DFT results

We ran SevenNet-l3i5 (machine-learned potential) on Ca2AlO4 (I4/mmm) and found that its cell volume V (Z = 2) is 165.2 Å³ and its volume per atom is 11.80 Å³.